{"formula": "RuPtAgAl3", "sg": "Amm2, #38", "xc": "PET-MAD-S 1.6 (machine-learned potential)", "unit cell volume [Å³]": 178.2, "number of formula units Z": 2}
{"formula": "SrIrGa2", "sg": "P6_3/mmc, #194", "xc": "r²SCAN", "volume of the unit cell [Å³]": 173.9, "number of formula units Z": 2}